First-principles data

NbNi₁₅Sb₄ (P4/mmm, No. 123); r2SCAN; electron occupation of the 5p subshell per antimony atom: 3.6; centre of gravity of the occupied Sb 5p states with respect to the Fermi energy: -5.43 eV
Na₃Ga(SO₄)₃ (R-3, No. 148); r2SCAN; electron occupation of the 4s subshell per gallium atom: 0.5; occupied Ga 4s band centre relative to the VBM: -8.27 eV; electron occupation of the 4p subshell per gallium atom: 0.9; occupied Ga 4p band centre relative to the VBM: -6.43 eV; electron occupation of the 3p subshell per sulfur atom: 1.2; occupied S 3p band centre relative to the VBM: -5.93 eV
LaTiF6 (Immm); r2SCAN+U; electron occupation of the 2p subshell per fluorine atom: 5.5; occupied F 2p band centre relative to the VBM: -5.70 eV
TiCuIn (Cmcm, No. 63); r2SCAN; electron occupation of the 5p subshell per indium atom: 2.7; centre of gravity of the occupied In 5p states with respect to the Fermi energy: -3.32 eV
K₂In₃GaI₆ (C2/m, No. 12); r2SCAN+rVV10; electron occupation of the 3p subshell per potassium atom: 6.0; occupied K 3p band centre relative to the VBM: -13.67 eV; electron occupation of the 5s subshell per indium atom: 2.0; occupied In 5s band centre relative to the VBM: -2.87 eV; electron occupation of the 5p subshell per indium atom: 1.0; electron occupation of the 4s subshell per gallium atom: 2.0
Mg₂Co₃Ga (P6₃/mmc, No. 194); r2SCAN; electron occupation of the 3d subshell per cobalt atom: 7.9; centre of gravity of the occupied Co 3d states with respect to the Fermi energy: -2.38 eV; electron occupation of the 4s subshell per gallium atom: 1.5; centre of gravity of the occupied Ga 4s states with respect to the Fermi energy: -7.24 eV; electron occupation of the 4p subshell per gallium atom: 3.1; centre of gravity of the occupied Ga 4p states with respect to the Fermi energy: -3.65 eV
AgCoAsO₄ (I-4, No. 82); r2SCAN+U; electron occupation of the 4d subshell per silver atom: 9.9; occupied Ag 4d band centre relative to the VBM: -1.42 eV; electron occupation of the 3d subshell per cobalt atom: 7.2; occupied Co 3d band centre relative to the VBM: -2.77 eV; electron occupation of the 4s subshell per arsenic atom: 0.5; occupied As 4s band centre relative to the VBM: -9.54 eV
ScSnO2F (P4mm); r2SCAN; electron occupation of the 3d subshell per scandium atom: 1.1; occupied Sc 3d band centre relative to the VBM: -4.03 eV; electron occupation of the 5s subshell per tin atom: 1.6; occupied Sn 5s band centre relative to the VBM: -3.76 eV; electron occupation of the 5p subshell per tin atom: 1.1; occupied Sn 5p band centre relative to the VBM: -3.13 eV
MgZn₄ (Cmcm, No. 63); r2SCAN; electron occupation of the 3d subshell per zinc atom: 10; centre of gravity of the occupied Zn 3d states with respect to the Fermi energy: -7.92 eV
SrPuN₂ (P6₃/mmc, No. 194); r2SCAN; electron occupation of the 6d subshell per plutonium atom: 1.7; occupied Pu 6d band centre relative to the VBM: -2.81 eV; electron occupation of the 5f subshell per plutonium atom: 5.0; occupied Pu 5f band centre relative to the VBM: -1.23 eV; electron occupation of the 2p subshell per nitrogen atom: 4.1; occupied N 2p band centre relative to the VBM: -2.47 eV
YMg₂Al (P4/mmm, No. 123); r2SCAN; electron occupation of the 4d subshell per yttrium atom: 2.7; centre of gravity of the occupied Y 4d states with respect to the Fermi energy: -1.34 eV; electron occupation of the 3p subshell per aluminum atom: 2.9; centre of gravity of the occupied Al 3p states with respect to the Fermi energy: -1.74 eV
LaScSb (I4/mmm, No. 139); r2SCAN+rVV10; electron occupation of the 5d subshell per lanthanum atom: 2.3; centre of gravity of the occupied La 5d states with respect to the Fermi energy: -2.01 eV; electron occupation of the 4f subshell per lanthanum atom: 0.1; centre of gravity of the occupied La 4f states with respect to the Fermi energy: -1.68 eV; electron occupation of the 3d subshell per scandium atom: 1.9; centre of gravity of the occupied Sc 3d states with respect to the Fermi energy: -1.30 eV